Simulation summary

PET-OMAD-S (machine-learned potential) predicts that hexagonal Ca3PdGa3Ge2 (P-62m, No. 189) has a cell volume V of 178.4 Å³ and a number of atoms in the cell of 9. r2SCAN predicts that MgNiZn2 (I4/mmm) has a cell volume V of 108.6 Å³, a number of formula units Z of 2 and a volume per atom of 13.58 Å³. r²SCAN+rVV10 predicts that monoclinic Pt2SeBr2 (C2/c, No. 15) has a cell volume V (20 atoms) of 481.0 Å³. PBEsol gives monoclinic AlB3SbAs3 (Pm, No. 6) a cell volume V (8 atoms) of 134.1 Å³. HSE06 gives tetragonal Ru2Ni4AlGe5 (I4/mmm, No. 139) a cell volume V (Z = 2) of 302.6 Å³. SCAN gives orthorhombic ZrGeO4 (Cmmm, No. 65) a cell volume V (Z = 2) of 133.8 Å³. r2SCAN gives hexagonal Sc3Pd2AlGa3 (P-6, No. 174) a cell volume V of 157.1 Å³ and a number of formula units Z of 1. r2SCAN predicts that tetragonal W2Fe (I4/mcm, No. 140) has a cell volume V (12 atoms) of 168.7 Å³.